{"compound": "Zn2BaGe2", "space_group": "I4/mmm, No. 139", "method": "r²SCAN", "formation energy relative to the convex hull [meV/atom]": 0.0, "E_coh [eV atom⁻¹]": 2.99, "Fermi-level density of states [per eV per atom]": 0.16, "bare linear specific-heat coefficient γb [mJ/(mol K²)]": 1.85, "mass per unit volume [g/cm^3]": 6.35}
{"compound": "Au4AgY", "space_group": "F-43m, No. 216", "method": "r²SCAN", "formation energy relative to the convex hull [meV/atom]": 85, "E_coh [eV atom⁻¹]": 3.89, "Fermi-level density of states [per eV per atom]": 0.49, "bare linear specific-heat coefficient γb [mJ/(mol K²)]": 6.90, "mass per unit volume [g/cm^3]": 13.95, "DFT+SOC formation energy [eV atom⁻¹]": -0.474}
{"compound": "In5Ni3Sc2", "space_group": "Cmc2_1, No. 36", "method": "r²SCAN", "formation energy relative to the convex hull [meV/atom]": 52, "E_coh [eV atom⁻¹]": 3.76, "Fermi-level density of states [per eV per atom]": 0.50, "bare linear specific-heat coefficient γb [mJ/(mol K²)]": 11.9, "mass per unit volume [g/cm^3]": 7.54}
{"compound": "NiYSrTe3", "space_group": "C2/m, No. 12", "method": "r2SCAN+rVV10", "formation energy relative to the convex hull [meV/atom]": 92, "E_coh [eV atom⁻¹]": 4.45, "Fermi-level density of states [per eV per atom]": 0.26, "bare linear specific-heat coefficient γb [mJ/(mol K²)]": 3.72, "mass per unit volume [g/cm^3]": 5.90, "DFT+SOC formation energy [eV atom⁻¹]": -1.319}
{"compound": "Ni10HfSc", "space_group": "Pmmm, No. 47", "method": "r²SCAN", "formation energy relative to the convex hull [meV/atom]": 40, "E_coh [eV atom⁻¹]": 5.01, "Fermi-level density of states [per eV per atom]": 0.71, "bare linear specific-heat coefficient γb [mJ/(mol K²)]": 20.0, "mass per unit volume [g/cm^3]": 9.03, "DFT+SOC formation energy [eV atom⁻¹]": -0.263}
{"compound": "Au3Ca7", "space_group": "P6_3mc, No. 186", "method": "r²SCAN", "formation energy relative to the convex hull [meV/atom]": 2, "E_coh [eV atom⁻¹]": 3.08, "Fermi-level density of states [per eV per atom]": 0.64, "bare linear specific-heat coefficient γb [mJ/(mol K²)]": 15.1, "mass per unit volume [g/cm^3]": 4.64, "DFT+SOC formation energy [eV atom⁻¹]": -0.601}
{"compound": "CoNiAsO6", "space_group": "P-31c, No. 163", "method": "r²SCAN", "formation energy relative to the convex hull [meV/atom]": 60, "E_coh [eV atom⁻¹]": 4.37, "Fermi-level density of states [per eV per atom]": 0.50, "bare linear specific-heat coefficient γb [mJ/(mol K²)]": 10.71, "mass per unit volume [g/cm^3]": 5.75}
{"compound": "Zn2Pt3Hf2", "space_group": "C2/m, No. 12", "method": "r²SCAN", "formation energy relative to the convex hull [meV/atom]": 80, "E_coh [eV atom⁻¹]": 5.55, "Fermi-level density of states [per eV per atom]": 0.31, "bare linear specific-heat coefficient γb [mJ/(mol K²)]": 5.18, "mass per unit volume [g/cm^3]": 14.89, "DFT+SOC formation energy [eV atom⁻¹]": -0.859}
{"compound": "IrLa8Ge2", "space_group": "C2/m, No. 12", "method": "r²SCAN", "formation energy relative to the convex hull [meV/atom]": 83, "E_coh [eV atom⁻¹]": 4.75, "Fermi-level density of states [per eV per atom]": 0.80, "bare linear specific-heat coefficient γb [mJ/(mol K²)]": 20.7, "mass per unit volume [g/cm^3]": 6.64, "DFT+SOC formation energy [eV atom⁻¹]": -0.537}
{"compound": "Au5Pd2La4", "space_group": "P2/m, No. 10", "method": "r²SCAN", "formation energy relative to the convex hull [meV/atom]": 32, "E_coh [eV atom⁻¹]": 4.60, "Fermi-level density of states [per eV per atom]": 0.63, "bare linear specific-heat coefficient γb [mJ/(mol K²)]": 16.4, "mass per unit volume [g/cm^3]": 10.74, "DFT+SOC formation energy [eV atom⁻¹]": -0.870}
{"compound": "In3CoY8", "space_group": "P6_3mc, No. 186", "method": "r²SCAN", "formation energy relative to the convex hull [meV/atom]": 0.0, "E_coh [eV atom⁻¹]": 4.17, "Fermi-level density of states [per eV per atom]": 0.11, "bare linear specific-heat coefficient γb [mJ/(mol K²)]": 3.1, "mass per unit volume [g/cm^3]": 5.60}
{"compound": "Fe8TaSc3", "space_group": "R3m, No. 160", "method": "r²SCAN", "formation energy relative to the convex hull [meV/atom]": 0.0, "E_coh [eV atom⁻¹]": 4.94, "Fermi-level density of states [per eV per atom]": 0.34, "bare linear specific-heat coefficient γb [mJ/(mol K²)]": 9.7, "mass per unit volume [g/cm^3]": 7.42, "DFT+SOC formation energy [eV atom⁻¹]": -0.160}
{"compound": "Ir4RhCa2B4", "space_group": "Fmmm, No. 69", "method": "r²SCAN", "formation energy relative to the convex hull [meV/atom]": 31, "E_coh [eV atom⁻¹]": 6.42, "Fermi-level density of states [per eV per atom]": 0.38, "bare linear specific-heat coefficient γb [mJ/(mol K²)]": 9.9, "mass per unit volume [g/cm^3]": 10.88, "DFT+SOC formation energy [eV atom⁻¹]": -0.687}
{"compound": "In3MgY2", "space_group": "Fmmm, No. 69", "method": "r²SCAN", "formation energy relative to the convex hull [meV/atom]": 35, "E_coh [eV atom⁻¹]": 3.39, "Fermi-level density of states [per eV per atom]": 0.49, "bare linear specific-heat coefficient γb [mJ/(mol K²)]": 6.90, "mass per unit volume [g/cm^3]": 6.04}
{"compound": "ordered Hf1.5Zr1.5Al", "space_group": "R32, No. 155", "method": "r²SCAN", "formation energy relative to the convex hull [meV/atom]": 99, "E_coh [eV atom⁻¹]": 5.62, "Fermi-level density of states [per eV per atom]": 0.90, "bare linear specific-heat coefficient γb [mJ/(mol K²)]": 8.52, "mass per unit volume [g/cm^3]": 8.58, "DFT+SOC formation energy [eV atom⁻¹]": -0.203}
{"compound": "Sn4Cu4Hf3", "space_group": "I-42m, No. 121", "method": "r²SCAN", "formation energy relative to the convex hull [meV/atom]": 4, "E_coh [eV atom⁻¹]": 4.57, "Fermi-level density of states [per eV per atom]": 0.04, "bare linear specific-heat coefficient γb [mJ/(mol K²)]": 0.9, "mass per unit volume [g/cm^3]": 9.18, "DFT+SOC formation energy [eV atom⁻¹]": -0.234}
{"compound": "InMn5Ti6", "space_group": "Immm, No. 71", "method": "r²SCAN", "formation energy relative to the convex hull [meV/atom]": 51, "E_coh [eV atom⁻¹]": 4.01, "Fermi-level density of states [per eV per atom]": 0.94, "bare linear specific-heat coefficient γb [mJ/(mol K²)]": 26.5, "mass per unit volume [g/cm^3]": 6.01}
{"compound": "SnAgSe2", "space_group": "R-3m, No. 166", "method": "r²SCAN", "formation energy relative to the convex hull [meV/atom]": 0.0, "E_coh [eV atom⁻¹]": 3.13, "Fermi-level density of states [per eV per atom]": 0.24, "bare linear specific-heat coefficient γb [mJ/(mol K²)]": 2.28, "mass per unit volume [g/cm^3]": 6.92, "DFT+SOC formation energy [eV atom⁻¹]": -0.331, "measured": "SnAgSe2 (Fm-3m): formation enthalpy -148 kJ/mol (298 K, EMF); SnAgSe2 (cubic, Fm-3m): density 6.97 g/cm³"}
{"compound": "GaY4SbTe2", "space_group": "P2/m, No. 10", "method": "r2SCAN+rVV10", "formation energy relative to the convex hull [meV/atom]": 27, "E_coh [eV atom⁻¹]": 4.87, "Fermi-level density of states [per eV per atom]": 0.25, "bare linear specific-heat coefficient γb [mJ/(mol K²)]": 4.80, "mass per unit volume [g/cm^3]": 5.83, "DFT+SOC formation energy [eV atom⁻¹]": -1.345}
{"compound": "AuTi2HfN", "space_group": "P4/mmm, No. 123", "method": "r²SCAN", "formation energy relative to the convex hull [meV/atom]": 16, "E_coh [eV atom⁻¹]": 5.90, "Fermi-level density of states [per eV per atom]": 0.45, "bare linear specific-heat coefficient γb [mJ/(mol K²)]": 5.35, "mass per unit volume [g/cm^3]": 10.76, "DFT+SOC formation energy [eV atom⁻¹]": -1.138}
{"compound": "Al3Au5Y2", "space_group": "Cmc2_1, No. 36", "method": "r²SCAN", "formation energy relative to the convex hull [meV/atom]": 59, "E_coh [eV atom⁻¹]": 4.32, "Fermi-level density of states [per eV per atom]": 0.41, "bare linear specific-heat coefficient γb [mJ/(mol K²)]": 9.6, "mass per unit volume [g/cm^3]": 10.76, "DFT+SOC formation energy [eV atom⁻¹]": -0.735}
{"compound": "RhCoTeO6", "space_group": "P-31c, No. 163", "method": "r2SCAN+U", "formation energy relative to the convex hull [meV/atom]": 64, "Fermi-level density of states [per eV per atom]": 0.43, "bare linear specific-heat coefficient γb [mJ/(mol K²)]": 9.00, "mass per unit volume [g/cm^3]": 6.44, "DFT+SOC formation energy [eV atom⁻¹]": -1.120}
{"compound": "CoIr5", "space_group": "Cmmm", "method": "r²SCAN", "formation energy relative to the convex hull [meV/atom]": 15, "E_coh [eV atom⁻¹]": 6.71, "Fermi-level density of states [per eV per atom]": 0.80, "bare linear specific-heat coefficient γb [mJ/(mol K²)]": 11.28, "mass per unit volume [g/cm^3]": 20.51, "DFT+SOC formation energy [eV atom⁻¹]": 0.009}
{"compound": "ZrMg5", "space_group": "P4/mmm, No. 123", "method": "r²SCAN", "formation energy relative to the convex hull [meV/atom]": 18, "E_coh [eV atom⁻¹]": 2.36, "Fermi-level density of states [per eV per atom]": 0.42, "bare linear specific-heat coefficient γb [mJ/(mol K²)]": 5.88, "mass per unit volume [g/cm^3]": 2.64}